DFT results

Compound, Symmetry, Theory, Result
monoclinic intermetallic Sc2Ti3Sn4, "P21/c, no. 14", DFT-r2SCAN, ΔE_hull 0.0 meV per atom; E_coh 4.45 eV/atom; N(EF) 0.51 per eV per atom; bare linear specific-heat coefficient γb 10.80 mJ/(mol K²); theoretical density 6.18 g/cm3; spin-orbit-corrected formation energy per atom -0.542 eV/atom
monoclinic KAg3Po2, "C2/m, no. 12", r2SCAN+rVV10, ΔE_hull 10 meV per atom; E_coh 2.87 eV/atom; N(EF) 0.014 per eV per atom; bare linear specific-heat coefficient γb 0.18 mJ/(mol K²); theoretical density 7.56 g/cm3; spin-orbit-corrected formation energy per atom -0.259 eV/atom
Ca2PdSi, R3m, r2SCAN+rVV10, ΔE_hull 101 meV per atom; E_coh 4.04 eV/atom; N(EF) 0.58 per eV per atom; bare linear specific-heat coefficient γb 5.52 mJ/(mol K²); theoretical density 3.13 g/cm3
orthorhombic intermetallic CaIrInSn, "Amm2, no. 38", DFT-r2SCAN, ΔE_hull 0.0 meV per atom; E_coh 4.33 eV/atom; N(EF) 0.40 per eV per atom; bare linear specific-heat coefficient γb 3.80 mJ/(mol K²); theoretical density 8.66 g/cm3; spin-orbit-corrected formation energy per atom -0.599 eV/atom
tetragonal BaAuAl2Ge (barium gold aluminum germanide), "I4mm, no. 107", DFT-r2SCAN, ΔE_hull 0.0 meV per atom; E_coh 3.91 eV/atom; N(EF) 0.28 per eV per atom; bare linear specific-heat coefficient γb 3.35 mJ/(mol K²); theoretical density 6.81 g/cm3; spin-orbit-corrected formation energy per atom -0.628 eV/atom
orthorhombic intermetallic Nb6W5Mn, "Immm, no. 71", DFT-r2SCAN, ΔE_hull 50 meV per atom; E_coh 6.81 eV/atom; N(EF) 0.57 per eV per atom; bare linear specific-heat coefficient γb 16.1 mJ/(mol K²); theoretical density 12.72 g/cm3; spin-orbit-corrected formation energy per atom 0.008 eV/atom
monoclinic intermetallic Mg8Ir2Zn, "C2/m, no. 12", DFT-r2SCAN, ΔE_hull 55 meV per atom; E_coh 2.92 eV/atom; N(EF) 0.25 per eV per atom; bare linear specific-heat coefficient γb 6.5 mJ/(mol K²); theoretical density 5.36 g/cm3; spin-orbit-corrected formation energy per atom -0.232 eV/atom
orthorhombic Hg3CdSe4 (mercury cadmium selenide), "Pmn21, no. 31", r2SCAN+rVV10, ΔE_hull 25 meV per atom; E_coh 2.14 eV/atom; N(EF) 0.004 per eV per atom; bare linear specific-heat coefficient γb 0.064 mJ/(mol K²); theoretical density 7.40 g/cm3; spin-orbit-corrected formation energy per atom -0.355 eV/atom
Pd4In3Ga, R3, DFT-r2SCAN, ΔE_hull 20 meV per atom; E_coh 3.88 eV/atom; N(EF) 0.30 per eV per atom; bare linear specific-heat coefficient γb 5.68 mJ/(mol K²); theoretical density 10.16 g/cm3
Sr2Pd4AuBi3, P-4m2, r2SCAN+rVV10, ΔE_hull 28 meV per atom; E_coh 3.90 eV/atom; N(EF) 0.43 per eV per atom; bare linear specific-heat coefficient γb 10.2 mJ/(mol K²); theoretical density 9.85 g/cm3; spin-orbit-corrected formation energy per atom -0.555 eV/atom
monoclinic intermetallic Ti3VMo, "C2/m, no. 12", DFT-r2SCAN, ΔE_hull 56 meV per atom; E_coh 4.87 eV/atom; N(EF) 1.11 per eV per atom; bare linear specific-heat coefficient γb 13.05 mJ/(mol K²); theoretical density 5.99 g/cm3
orthorhombic intermetallic La2CuAg3, "Fmmm, no. 69", DFT-r2SCAN, ΔE_hull 24 meV per atom; E_coh 3.64 eV/atom; N(EF) 0.66 per eV per atom; bare linear specific-heat coefficient γb 9.36 mJ/(mol K²); theoretical density 7.71 g/cm3